First-principles data

| formula | space group | method | energy of formation [eV/atom] |
|---|---|---|---|
| Cr12P7 | P-6 | r2SCAN | -0.41 |